* cubic LuHoF6 (space group Fm-3m): r²SCAN0 density 4.80 g/cm³, energy above competing phases 97 meV/atom
* monoclinic Mo3Ba2O10 (space group C2/m): r²SCAN+U elastic constant (C46) -0.2 GPa
* monoclinic C3H4BrCdN3S (space group P2_1/c): r²SCAN+rVV10 mean Bader charge (Cd) 1.14 e, mean Bader charge (C) 0.75 e, mean Bader charge (N) -0.99 e, mean Bader charge (H) 0.10 e, mean Bader charge (S) -0.19 e, mean Bader charge (Br) -0.63 e
* K3Ge(OH)S3·H2O (space group P-1): r²SCAN+rVV10 calculated band gap 3.7 eV [measured: band gap = 3.7 eV (triclinic)]
* trigonal BaGeV2O8 (space group P-3m1): CHGNet 0.3.0 (machine-learned potential) shear modulus (Hill average) 23.03 GPa, Young's modulus (Hill average) 61.23 GPa, elastic constant C11 121.0 GPa, elastic constant C12 57.62 GPa, elastic constant C13 31.94 GPa, elastic constant C33 77.39 GPa
* Hf2Pd (space group I4/mmm): HSE06 lowest optical phonon at the zone centre (negative if imaginary) 109.2 cm⁻¹
* tetragonal NiCa2N2 (space group I4/mmm): r²SCAN electron density of states mass 9.2 m_e, effective density of conduction states at 300 K 7e+20 per cm³, distance to the next conduction band of its spin 0.00 eV, hole mass 1.0 m_e, hole density of states mass 1.3 m_e, effective density of valence states at 300 K 3.9e+19 per cm³
* BaSr3O4 (space group Cmmm), interstitial O, in the growth that favours it most: r²SCAN with HSE06 band edges (remark: further charges may be stable) formation energy with Fermi level at valence band top (charge 0) 1.33 eV, formation energy with Fermi level at valence band top (charge -1) 4.12 eV, formation energy with Fermi level at valence band top (charge -2) 6.48 eV